Simulation summary

DFT-r2SCAN gives Cu3(PO4)2 in P-3m1 a basal-plane hole effective mass of 2.0 mₑ and a hole effective mass along the c axis of 12 mₑ.

DFT-r2SCAN predicts that CoInSn in P4/mbm (1 + 1 superlattice) has a formation energy of 0.07 eV/atom.

r2SCAN+U gives CaCoO3 in P2_1/m an effective mass of electrons of 5.10 mₑ.

DFT-r2SCAN gives CrAmS3 in Pnma an electronic DOS at the Fermi energy of 0.78 per eV per atom.

B3LYP gives KLuW2O8 in C2/c a formation energy of -2.75 eV/atom.

r2SCAN+rVV10 with HSE06 band edges gives cubic K2SnCl6 (111) grown on orthorhombic Rb2PtS2 (011) a band offset VBM(K2SnCl6) − VBM(Rb2PtS2) of -2.97 eV and a band offset CBM(K2SnCl6) − CBM(Rb2PtS2) of -1.69 eV.

DFT-r2SCAN gives Rb2PaSi3O9 in P6_3/m an average atomic basin volume of rubidium from Bader analysis of 27.4 Å³, an average atomic basin volume of protactinium from Bader analysis of 18.0 Å³, an average atomic basin volume of silicon from Bader analysis of 2.8 Å³ and an average atomic basin volume of oxygen from Bader analysis of 17.9 Å³.

r2SCAN+rVV10 predicts that non-crystalline Ge15As21Te49Se15 (at.%) (remark: a learned potential made the glass; its conductivities tend to be high) has a Cahill-Pohl minimum thermal conductivity at 300 K of 0.25 W/m·K, a κ_min (Cahill-Pohl, high-T limit) of 0.26 W/m·K, a longitudinal sound velocity of 2.25 km/s and a shear sound velocity of 1.22 km/s.